Computed values

PBEsol+U gives NiZrO3 in R-3 a highest spin magnetic moment among all atomic sites of 1.804 Bohr magnetons. r2SCAN predicts that BeLiP in P4/nmm, no. 129 (temperature: 300 K) has a cubic-to-harmonic force ratio in percent at classical thermal displacements of 19, a four-phonon share of heat-carrying phonon scattering in per cent of 15 and a tunnelling contribution as a percentage of thermal conductivity of 3. PET-OMat-S (machine-learned potential) predicts that Cr3Fe3Ir2N2 in Fmmm has a formation energy per atom of -0.19 eV/atom. r2SCAN predicts that SrSnTeO6 in P312 has a shear modulus G of 48.0 GPa, a tensile modulus of 124 GPa, a lateral contraction ratio ν of 0.29, a density of 5.43 g cm⁻³, a bulk modulus −V(∂P/∂V) of 88.4 GPa and a universal anisotropy of 1.0. r2SCAN+rVV10 gives BaCuBi in P63/mmc a 11 component of the elastic stiffness tensor in Voigt notation of 97.9 GPa, a 12 component of the elastic stiffness tensor in Voigt notation of 31.1 GPa, a 13 component of the elastic stiffness tensor in Voigt notation of 24.3 GPa, a 33 component of the elastic stiffness tensor in Voigt notation of 64.1 GPa and a 44 component of the elastic stiffness tensor in Voigt notation of 28.9 GPa. r2SCAN predicts that Ge₄Na₃Pt₄ in I4̄3m, no. 217 has a formation energy per atom of -0.54 eV/atom. r2SCAN+U gives FeO₆TaZr in P4₂nm, no. 102 a density of 6.67 g cm⁻³ and a formation energy with respect to competing phases of 41 meV per atom. r2SCAN gives RuSn₂ in I4/mcm, no. 140 (+2% biaxial (110) strain at constant perpendicular cell length) (remark: without LO-TO splitting) an ω_max(Γ) of 206 cm-1. SOGGA predicts that AgInSe₃Zn in Cm, no. 8 (remark: without LO-TO splitting) has an ω_max(Γ) of 231 cm-1. r2SCAN predicts that Y2In3Si2 in C2/m has a 11 component of the elastic stiffness tensor in Voigt notation of 142 GPa, a 12 component of the elastic stiffness tensor in Voigt notation of 44.6 GPa, a 13 component of the elastic stiffness tensor in Voigt notation of 35.5 GPa, a 22 component of the elastic stiffness tensor in Voigt notation of 129 GPa, a 23 component of the elastic stiffness tensor in Voigt notation of 56.2 GPa and a 33 component of the elastic stiffness tensor in Voigt notation of 113 GPa. HSE06 predicts that CoHSiZr in P4/nmm, no. 129 has a calculated bandgap energy of 0.00 eV. HSE06 gives RbK3Pt2As2 in Pm a calculated bandgap energy of 0.00 eV.